DFT results

According to DFT-r2SCAN, AuZr4N3 (P6_3/mmc, No. 194) has a N(E_F) of 0.38 per eV per atom.

According to DFT-r2SCAN, Mg6Pd2Cu (P-3m1) has a ħω_p (intraband, unscreened) of 7.10 eV, a minimum Drude plasma frequency over polarization directions of 6.62 eV, a lowest volume plasmon energy E_p of 12.17 eV, a quasi-static Q_LSPR (−ε_1/ε_2) at 633 nm of 0.59, an absorptance averaged over the solar spectrum in the opaque limit of 24 % and a visible light transmittance of a 10 nm film of 28 %.

According to DFT-r2SCAN, Fe81B10P9 glass (remark: a learned potential made the glass) has a mass per unit volume of 7.24 g/cm^3.

At the r²SCAN + SOC level, p-type transport in rock-salt SrPo shows a Seebeck coefficient (1e+18 cm⁻³ doping, 600 K) of 512 μV/K, a Seebeck coefficient (1e+19 cm⁻³ doping, 600 K) of 317 μV/K, a Seebeck coefficient (1e+20 cm⁻³ doping, 600 K) of 141 μV/K and a Seebeck coefficient (1e+21 cm⁻³ doping, 600 K) of 44 μV/K.

At the DFT-r2SCAN level, CaPt3 (R-3m, No. 166) shows a shear modulus μ of 65.6 GPa, a Young's modulus of 174 GPa, a Poisson's coefficient ν of 0.32, a theoretical density of 14.1 g/cm^3, a bulk modulus of 165 GPa and a universal anisotropy index A^U of 0.39.

According to r²SCAN+rVV10, Au(111) on SnO2(101) (rutile structure) has an interlayer distance at the interface of 2.13 Å.

At the r²SCAN+rVV10 level, LiTl2YCl6 (P2_1/c, No. 14) shows a principal EFG component V_zz at the Y site of 0.34 ×10²¹ V/m² and an asymmetry parameter of the electric field gradient at Y of 0.68.

According to DFT-r2SCAN, HfTaV4 (F-43m, No. 216) has a cell volume per atom of 15.6 A^3/atom.

According to r²SCAN with HSE06 band edges, Er on Ba's site in BaHfSi3O9 (P-6c2) has a luminescence band width at 300 K for capture of a hole by the defect with charge 0 of 0.63 eV.

At the DFT-r2SCAN level, Ir2ZnGe (P4/mmm, No. 123) shows a ħω_p (intraband, unscreened) of 4.92 eV, a minimum Drude plasma frequency over polarization directions of 4.67 eV, a lowest volume plasmon energy E_p of 20.10 eV, an absorptance averaged over the solar spectrum in the opaque limit of 44 %, a visible light transmittance of a 10 nm film of 23 % and a width of the energy range where the principal components of Re ε differ in sign of 0.00 eV.

At the DFT-r2SCAN level, La2RhSi (Amm2, No. 38) shows a N(E_F) of 1.00 per eV per atom.

According to DFT-r2SCAN, FrZn2F6 (P-31m, No. 162) has a ρλ product along the least favorable axis of 672 ×10⁻¹⁶ Ω m² and a spin polarisation of the current of -100 %.

According to DFT-PBEsol, a neutral Mo vacancy (next to 6 Mo and 6 Pt) in Mo5Pt4 (I4/mmm) (27-atom cell) has an electronic density of states near the Fermi level (within about 0.4 eV) of 0.874 states/eV per atom.

At the DFT-r2SCAN level, La2Pt2Sn (P4/mbm, No. 127) shows an absorptive part ε_2 of the interband dielectric function averaged from 800 to 2500 nm of 36.

At the SevenNet-0 (machine-learned potential) level, Cd2Mg6S5Te3 (P3m1, No. 156) (-1% biaxial strain parallel to (0001)) shows an E_strained − E_unstrained of 1.335 meV per atom and an average in-plane stress (σ_xx + σ_yy)/2 (tensile > 0) of -0.767 GPa.

According to r²SCAN+rVV10 with HSE06 band edges, cubic CsH(100) grown on rhombohedral Y6WO12(11-20) has a valence band offset E_v(film) − E_v(substrate) of 0.928 eV and a conduction band offset E_c(film) − E_c(substrate) of -0.267 eV.